Calculated properties

According to DFT (r2SCAN), diplatinum silicide in I4/mmm has a volume of the unit cell (Z = 2) of 92.69 Å³. At the DFT-LDA level, Y4Sb2S3 in P-43m shows a unit cell volume (Z = 1) of 285.2 Å³. According to MACE-MPA-0 (machine-learned potential), ScFeBC in P4/nmm has a conventional cell volume of 87.26 Å³ and a number of formula units Z of 2. At the DFT (r2SCAN) level, ZnAlPS in Cc shows a unit cell volume of 319.8 Å³ and a number of formula units Z of 4.